Formula; Symmetry; Functional; Remark; Result
RbMnS₂; I4̄m2; LDA; "not the ground state; doubtful"; "unit cell volume 165.5 Å³; number of formula units Z 2; volume per atom 20.69 Å³"
K₂SeS₂; Cmc2₁; PBEsol; -; "unit cell volume 530.6 Å³; number of formula units Z 4"
Ba₄Sn₂O; P2₁/m; r2SCAN; -; "unit cell volume 551.6 Å³; number of atoms in the cell 14"
Nb2WSi2; P4/mbm; SevenNet-0 (machine-learned potential); -; unit cell volume (10 atoms) 156.8 Å³